Simulation summary

iron cobaltite (Imma) was studied in r2SCAN+U shifted to the HSE06 gap, where its index of refraction along a at a wavelength of 589 nm equals 2.42, its index of refraction along b at a wavelength of 589 nm equals 2.41 and its refractive index along the c axis at 589 nm equals 2.40.
NbV3O8 (Cm) (at 600 K) was studied in r2SCAN+U, where its a-axis phonon thermal conductivity κph equals 2.8 W/(m·K), its lattice thermal conductivity along [010] equals 4.3 W/(m·K) and its κph ∥ c equals 2.9 W/(m·K).